Formula; Symmetry; System; Theory; Migration barrier [eV]
Ba₅Ta₄O₁₅ (barium tantalum oxide); P-3m1; migration of the Ba vacancy, ion charge: 2, path: the easiest; r²SCAN on a learned potential's paths; 1.44